Computed values

compound  method  interfacial energy σ [J/m²]
ScPt–silicon (100) interface  r²SCAN  0.42
Mg on 4H-SiC(000-1)  r²SCAN  1.09
TaPd3–O-terminated diamond (100) interface  r²SCAN  -0.15
Ni2In3–diamond (110) interface  r²SCAN  4.50
TiNi2Ga on 6H-SiC(000-1)  r²SCAN  1.79
dysprosium–indium arsenide (110) interface  r²SCAN  -3.77
Rh2Si–beryllium telluride (110) interface  r²SCAN  1.07
vanadium–zinc oxide (10-10) interface  r²SCAN  -1.05
Ti3SiC2 on ZnO(10-10)  r²SCAN  -3.81
gold–gallium phosphide (100) interface  r²SCAN  0.66
HfNi2Ga–diamond (100) interface  r²SCAN  3.89
thallium–3C-SiC (110) interface  r²SCAN  2.56